Computed values

Task: estimate the r²SCAN+rVV10 result for AsP [R3̄m] (at 600 K) (remark: metallic, and in good metals electrons carry most of the heat; the lattice part leaves out scattering by electrons, so may be too high).
Answer: lattice thermal conductivity κL in the a direction 12 W m-1 K-1, phonon thermal conductivity along b 12 W m-1 K-1 and c-axis lattice thermal conductivity 0.64 W m-1 K-1

Task: estimate the r²SCAN+U result for Ca2CoWO6 [P21/c] (at 300 K).
Answer: lattice thermal conductivity κL in the a direction 4.6 W m-1 K-1, phonon thermal conductivity along b 4.3 W m-1 K-1 and c-axis lattice thermal conductivity 4.8 W m-1 K-1

Task: estimate the DFT (r2SCAN) result for Mn₅Ge₃ [P6₃/mcm] (at 600 K) (remark: metallic, and in good metals electrons carry most of the heat; by PBEsol, their part is 7.7 W/(m K) at 300 K; the lattice part leaves out scattering by electrons, so may be too high).
Answer: κL 2.8 W m-1 K-1, lattice thermal conductivity without isotope scattering 2.8 W m-1 K-1, κL at 100 nm grain size 2.5 W m-1 K-1, phonon thermal diffusivity 0.95 mm²/s, isochoric volumetric heat capacity 2.90 MJ/(m³ K) and heat-capacity-weighted mean anharmonic linewidth relative to frequency (%) 2.9

Q: What does r²SCAN+U give for V₅O₁₂ [C2] (at 300 K)?
A: The κL is 1.2 W m-1 K-1, the lattice thermal conductivity without isotope scattering is 1.2 W m-1 K-1, the κL at 100 nm grain size is 1.2 W m-1 K-1, the phonon thermal diffusivity is 0.57 mm²/s, the isochoric volumetric heat capacity is 2.14 MJ/(m³ K) and the heat-capacity-weighted mean anharmonic linewidth relative to frequency (%) is 4.7.

Task: estimate the DFT (r2SCAN) result for lanthanum oxyorthosilicate [C2/c] (at 600 K).
Answer: κL 1.2 W m-1 K-1, lattice thermal conductivity without isotope scattering 1.2 W m-1 K-1, κL at 100 nm grain size 1.1 W m-1 K-1, phonon thermal diffusivity 0.49 mm²/s, isochoric volumetric heat capacity 2.45 MJ/(m³ K) and heat-capacity-weighted mean anharmonic linewidth relative to frequency (%) 5.8

Task: estimate the DFT (r2SCAN) result for BiMgIO₆ [P312] (at 600 K).
Answer: κL 2.6 W m-1 K-1, lattice thermal conductivity without isotope scattering 2.6 W m-1 K-1, κL at 100 nm grain size 2.2 W m-1 K-1, phonon thermal diffusivity 0.89 mm²/s, isochoric volumetric heat capacity 2.94 MJ/(m³ K) and heat-capacity-weighted mean anharmonic linewidth relative to frequency (%) 3.4

Task: estimate the r²SCAN+rVV10 result for KGe₃As₃ [Pnma] (at 600 K).
Answer: κL 1.2 W m-1 K-1, lattice thermal conductivity without isotope scattering 1.2 W m-1 K-1, κL at 100 nm grain size 1.0 W m-1 K-1, phonon thermal diffusivity 0.74 mm²/s, isochoric volumetric heat capacity 1.61 MJ/(m³ K) and heat-capacity-weighted mean anharmonic linewidth relative to frequency (%) 3.1

Task: estimate the DFT (r2SCAN) result for MgAs₂O₆ [P3̄1m] (at 300 K).
Answer: κL 20 W m-1 K-1, lattice thermal conductivity without isotope scattering 20 W m-1 K-1, κL at 100 nm grain size 13 W m-1 K-1, phonon thermal diffusivity 7.0 mm²/s, isochoric volumetric heat capacity 2.80 MJ/(m³ K) and heat-capacity-weighted mean anharmonic linewidth relative to frequency (%) 0.89

Q: What does DFT (r2SCAN) give for BiIrS [P213] (at 600 K)?
A: The κL is 7.4 W m-1 K-1, the lattice thermal conductivity without isotope scattering is 7.5 W m-1 K-1, the κL at 100 nm grain size is 4.5 W m-1 K-1, the phonon thermal diffusivity is 3.6 mm²/s, the isochoric volumetric heat capacity is 2.06 MJ/(m³ K) and the heat-capacity-weighted mean anharmonic linewidth relative to frequency (%) is 0.78.

Task: estimate the r²SCAN+rVV10 result for Sr₂CuCl₆ [P2₁/c] (at 300 K).
Answer: κL 1.0 W m-1 K-1, lattice thermal conductivity without isotope scattering 1.0 W m-1 K-1, κL at 100 nm grain size 0.83 W m-1 K-1, phonon thermal diffusivity 0.62 mm²/s, isochoric volumetric heat capacity 1.62 MJ/(m³ K) and heat-capacity-weighted mean anharmonic linewidth relative to frequency (%) 5.3

Q: What does DFT (r2SCAN) give for Sr₂TiIrO₆ [C2/m] (at 300 K) (remark: metallic, and in good metals electrons carry most of the heat; the lattice part leaves out scattering by electrons, so may be too high)?
A: The κL is 4.5 W m-1 K-1, the lattice thermal conductivity without isotope scattering is 4.5 W m-1 K-1, the κL at 100 nm grain size is 3.9 W m-1 K-1, the phonon thermal diffusivity is 1.6 mm²/s, the isochoric volumetric heat capacity is 2.77 MJ/(m³ K) and the heat-capacity-weighted mean anharmonic linewidth relative to frequency (%) is 2.9.

Q: What does DFT (r2SCAN) give for PbGa₂O₄ [Ama2] (at 300 K)?
A: The κL is 1.2 W m-1 K-1, the lattice thermal conductivity without isotope scattering is 1.2 W m-1 K-1, the κL at 100 nm grain size is 1.1 W m-1 K-1, the phonon thermal diffusivity is 0.58 mm²/s, the isochoric volumetric heat capacity is 2.13 MJ/(m³ K) and the heat-capacity-weighted mean anharmonic linewidth relative to frequency (%) is 4.9.